Calculated properties

YInTeO<sub>6</sub> [P-31c]; r²SCAN; phonon entropy S<sub>ph</sub>(50 K) 10.8 J/(mol K); phonon entropy S<sub>ph</sub>(100 K) 41.4 J/(mol K); phonon entropy S<sub>ph</sub>(200 K) 108.9 J/(mol K); phonon entropy S<sub>ph</sub>(298 K) 169.2 J/(mol K); phonon entropy S<sub>ph</sub>(600 K) 302.4 J/(mol K); phonon entropy S<sub>ph</sub>(1000 K) 411.3 J/(mol K)
Co<sub>3</sub>Cu<sub>2</sub>Ni [C2/m]; PBEsol+DMFT; linear specific heat coefficient γ 105.90 mJ/(mol K²)
TaNbWMo [F-43m]; PBEsol+DMFT; linear specific heat coefficient γ 5.904 mJ/(mol K²)
Mo2TcB2 [P4/mbm]; r2SCAN, harmonic, at constant volume; harmonic heat capacity C<sub>V</sub> at 298 K (r2SCAN) 99.5 J/(mol K)